According to r²SCAN, SrPdGe3 (I4mm, no. 107) has a superconducting gap of 0.16 meV, a gap spread of 33 %, a London penetration depth of 46 nm, a coherence length of 710 nm, a Sommerfeld coefficient with phonon enhancement of 5.7 mJ/(K² mol of formula units) and a states of both spins at Fermi level of 0.32 per eV per atom.